Q: What does HSE06 give for Sc4Cu3Ag3 in Amm2, orthorhombic?
A: The unit cell volume is 357.6 Å³ and the number of atoms in the cell is 20.

Task: estimate the LDA+U result for Sn3MgO4 in P-1.
Answer: unit cell volume (16 atoms) 261.7 Å³